Computed values

cubic struvite analogue CsMgAsO4·6H2O by r2SCAN -> electric field gradient Vzz at Cs 0.00 ×10²¹ V/m², electric field gradient Vzz at Mg 0.00 ×10²¹ V/m², electric field gradient Vzz at H 2.91 ×10²¹ V/m², quadrupole asymmetry parameter for hydrogen 0.16, magnitude of the H quadrupole coupling constant 0.201 MHz, highest H NQR frequency 0.159 MHz